LDA run on CsBaInTe3 (cesium barium indium telluride) [C2/m] finished: ρ = 5.17 g/cc
r2SCAN run on perovskite MnVO3 finished: ρ = 4.72 g/cc, formation energy ΔEcp relative to the most competing phases = 39 meV per atom, cohesion energy = 5.64 eV per atom
r2SCAN run on CsRuBr3 (cesium ruthenium bromide) [P6_3/mmc] finished: formation enthalpy = -1.0 eV per atom
PBE run on CsCl-type PdCa finished: density of states within about 0.2 eV of the Fermi energy = 0.407 states/eV per atom, directionally averaged bare plasma frequency = 4.654 eV, mean ρ0 × λ over crystal directions = 16.97 10⁻¹⁶ Ω m²
PBE+U run on Ba2CrRuO6 [P63mc] finished: ρ = 6.34 g/cc
r2SCAN run on MgAgAs-type LuAuSn finished: ρ = 11.32 g/cc, formation energy ΔEcp relative to the most competing phases = -163 meV per atom, cohesion energy = 4.55 eV per atom
LDA run on VS2 (vanadium sulfide) [P-3m1], (0001) in-plane biaxial strain of +2.4% (remark: doubtful: it includes the strain energy of another functional's geometry) finished: strain energy = 23.89 meV per atom
PBEsol run on Pt, pressure: 20 GPa finished: EPC constant λ = 0.453, electron mean free path (EMFP) at 300 K = 7.564 nm; vs experimental value: Pt (Fm-3m) at ambient pressure: electron–phonon coupling constant 0.6 (empirical, from tunnelling, Tc and specific heat)
PBEsol run on HfZrC2 [P4/mmm], 1 + 1 superlattice finished: resistivity ρ at 300 K = 16 micro-ohm cm
r2SCAN run on LuAuO2 [R-3m] finished: hole effective mass in the heaviest direction = 2.39 mₑ, separation ΔE between the top valence band and the next lower band at the hole band edge = 0.84 eV, minimum interband spacing to the next-higher band over near-edge electron states = 2.86 eV, minimum energy spacing between the highest and second-highest valence bands near the band edge = 0.74 eV
r2SCAN run on intermetallic ZrCd [Pmma] finished: ρ = 7.85 g/cc, cohesion energy = 3.50 eV per atom, density of states at the Fermi energy = 0.719 per eV per atom
LDA run on In3P2Sb [I-4m2] finished: formation enthalpy = -0.1 eV per atom